Calculated properties

TmVO4 (#141), positive charge carriers (holes)
functional: r2SCAN with spin–orbit coupling
Seebeck coefficient at 300 K (doping 1e+18 per cm³): 713 μV/K
Seebeck coefficient at 300 K (doping 1e+19 per cm³): 514 μV/K
Seebeck coefficient at 300 K (doping 1e+20 per cm³): 318 μV/K
Seebeck coefficient at 300 K (doping 1e+21 per cm³): 139 μV/K